Computed values

PBE+D3(BJ) run on trigonal MgZnO2 in P3m1, #156 finished: volume of the conventional unit cell = 95.86 Å³, number of formula units Z = 2
r2SCAN meta-GGA run on orthorhombic LiNiN in Pmc21, #26 finished: volume of the unit cell (Z = 2) = 76.44 Å³
DFT (PBE) run on tetragonal HfZrCN in P4/mmm, #123 finished: volume of the conventional unit cell (Z = 1) = 49.44 Å³
r2SCAN meta-GGA run on tetragonal Ti2MoNi in P4/mmm, #123 finished: volume of the conventional unit cell = 58.28 Å³, number of atoms in the cell = 4
PET-OMAD-S (machine-learned potential) run on monoclinic HfSi2N4 in P21/m, #11 finished: unit cell volume = 171.5 Å³, number of formula units Z = 2
DFT (PBEsol) run on tetragonal Mo2IrRh in P4/mmm, #123 finished: unit cell volume (4 atoms) = 57.58 Å³
r²SCAN+rVV10 run on orthorhombic Ag3Sn2 in Cmce, #64 finished: volume of the unit cell (Z = 4) = 423.0 Å³
r²SCAN+rVV10 run on Nb6PdAu in Pm-3 finished: unit cell volume (Z = 1) = 139.0 Å³
HSE06 hybrid DFT run on Ta6RhSb in P-4m2 finished: unit cell volume (Z = 2) = 281.7 Å³
PBE+U run on orthorhombic CrMnO4 in Cmcm, #63 finished: cell volume V (Z = 4) = 323.3 Å³
DFT (PBE) run on orthorhombic SiGe in Ama2, #40 finished: unit cell volume = 359.6 Å³, number of formula units Z = 8
MACE-MPA-0 (machine-learned potential) run on Lu2SSe2 in P-6m2 finished: cell volume = 142.5 Å³, number of atoms in the cell = 5